When rhombohedral Cs$_{4}$CdNi$_{3}$F$_{12}$ in R$\bar{3}$m, No. 166 is calculated with r2SCAN+U, the root mean square atomic displacement (Cs, ∥ c, 298 K) is 0.125 Å, the r.m.s. amplitude of thermal vibration of Cs transverse to the c-axis at T = 298 K is 0.113 Å, the root mean square atomic displacement (Cd, ∥ c, 298 K) is 0.085 Å, the r.m.s. amplitude of thermal vibration of Cd transverse to the c-axis at T = 298 K is 0.084 Å, the root mean square atomic displacement (Ni, ∥ c, 298 K) is 0.081 Å and the r.m.s. amplitude of thermal vibration of Ni transverse to the c-axis at T = 298 K is 0.091 Å.
When rhombohedral Ba$_{3}$Pt$_{8}$Cu in R3m, No. 160 is calculated with DFT-r2SCAN, the theoretical energy gap is 0.00 eV.